Calculated properties

## YGa0.75Lu0.25O3/La0.5Y0.5ScO3 interface on a (001) SrTiO3 substrate
a dielectric-dependent hybrid with spin–orbit coupling results
theoretical E_g(first layer): 6.089 eV
theoretical E_g(second layer): 6.366 eV

## InAlN (In content 25%)/In0.125Al0.375Ga0.5N interface on a (0001) GaN substrate
HSE06 with spin–orbit coupling results
theoretical E_g(first layer): 3.569 eV

## GaAsSb (Sb content 12.5%)/AlAsSb (Sb content 37.5%) interface on a (001) GaAs substrate
HSE06 with spin–orbit coupling results
theoretical E_g(first layer): 1.057 eV
theoretical E_g(second layer): 1.184 eV

## LaLuO3/Ba0.5Pb0.5HfO3 on BaSnO3(001)
a dielectric-dependent hybrid with spin–orbit coupling results
theoretical E_g(first layer): 6.608 eV
theoretical E_g(second layer): 4.457 eV